Computed values

[perturbation theory (r²SCAN)] pyrite-type CdSe2 in Pa-3, temperature: 600, bands: hse06, carriers: electrons, doping: 19: ion-clamped dielectric constant passed to AMSET = 8.9
[perturbation theory (r²SCAN)] tetragonal ordered BeSn0.5Si0.5P2 in I-4, #82: ion-clamped dielectric constant passed to AMSET = 9.3
[perturbation theory (r²SCAN)] tetragonal IrZnIn2 in P42/mnm, #136, temperature: 600, bands: hse06, carriers: holes, doping: 19: ion-clamped dielectric constant passed to AMSET = 19.2
[perturbation theory (r²SCAN)] Sn3S4 in C2/m: ion-clamped dielectric constant passed to AMSET = 13.1
[perturbation theory (r²SCAN)] ScGeAsTe4 in Pnma, temperature: 900, bands: hse06, carriers: holes, doping: 19: ion-clamped dielectric constant passed to AMSET = 22.0